First-principles data

CaPS₄ [P1̄] by r²SCAN+rVV10 -> elastic constant (C45) -2.3 GPa, elastic constant (C46) -5.3 GPa, elastic constant (C56) -0.9 GPa
HgI₆In₂Pa [R3] by r²SCAN+rVV10 -> energy above hull 91 meV/atom, cohesive energy 2.86 eV/atom, density 5.10 g/cm³, formation energy with spin-orbit coupling -0.680 eV/atom
ClCuIn₂Se₃ [P1], neutral vacancy on the In sublattice (site 2 of 2), 35-atom simulation cell by PBEsol -> net spin moment of the cell 1 μB, largest spin moment on one atom 0.237 μB
Mg4Cu3In [P4/mmm] by PBEsol (remark: without LO-TO splitting) -> highest zone-center phonon 289 cm-1
BrCsO₆Ti [P312], cell parameters taken from CsTiO₆I by r²SCAN -> lowest optical phonon at the zone centre (negative if imaginary) 52.36 cm⁻¹, mean electronic relative permittivity 3.728, long-wavelength refractive index (mean over directions) 1.931
HfP₂Y [R3̄m] by r²SCAN -> formation energy -1.64 eV/atom
B₃GaLuY₃ [Cm] by PBEsol -> transverse speed of sound in a polycrystal 2.922 km/s, elastic Debye temperature 368.9 K
Ni₂RhZn [Cmmm] by r²SCAN -> Curie temperature 118 K, mean field temperature 151 K, Curie Weiss temperature 151 K, magnon bandwidth 390 meV
Au₄Mg [I4/m] by r²SCAN -> mean Bader charge (Mg) 1.66 e, mean Bader charge (Au) -0.41 e
bismuth diselenide (BiSe₂) [C2/m], hole-type charge carriers by r²SCAN + spin-orbit coupling (remark: The undoped crystal's own electrons and holes change the coefficient by 10 μV/K or more up to 10¹⁸ per cm³ at 600 K and up to 10¹⁹ at 900 K, and the second set's often at heavier doping and lower temperature too. Those values hang on the gap, and on giving electrons and holes the same relaxation time. r2SCAN usually makes a gap too narrow. HSE06 gives these bands a gap of 0.70 eV) -> Seebeck coefficient at 300 K (doping 1e+18 per cm³) 440 μV/K, Seebeck coefficient at 300 K (doping 1e+19 per cm³) 250 μV/K, Seebeck coefficient at 300 K (doping 1e+20 per cm³) 105 μV/K, Seebeck coefficient at 300 K (doping 1e+21 per cm³) 47 μV/K
cesium orthophosphate (Cs₃PO₄) [Pnma] by r²SCAN -> electron Frohlich coupling 4.30, electron polaron binding 137 meV, electron polaron mass 1.6 m_e, hole Frohlich coupling 12.5, mean longitudinal polar phonon 30 meV
Ba₂Co₃O₂Sb₂ [I4/mmm] by PBEsol+DMFT -> largest lasting moment of a d shell in the paramagnet 1.971 μB, largest instantaneous moment of a d shell 2.179 μB
antiperovskite Co₃FeN by PBEsol -> elastic constant C44 101.8 GPa, largest spin moment on one atom 3.035 μB, magnetocrystalline anisotropy (positive for an easy axis) 0.000 meV/atom, magnetocrystalline anisotropy per volume (positive for an easy axis) 0.000 MJ/m³, orbital moment of the most magnetic element 0.078 μB, Poisson's ratio (Hill average) 0.293
aluminium monoxycarbide (Al₂CO) [P4̄m2], at a temperature of 600 K by r²SCAN -> lattice thermal conductivity (a) 25 W/(m K), lattice thermal conductivity (b) 25 W/(m K), lattice thermal conductivity (c) 16 W/(m K)
CoO₁₂P₄ [C2/c] by r²SCAN+U -> formation energy -2.02 eV/atom
S₃SnSr [R3̄c] by PBEsol+D3 -> lowest optical phonon at the zone centre (negative if imaginary) -78.93 cm⁻¹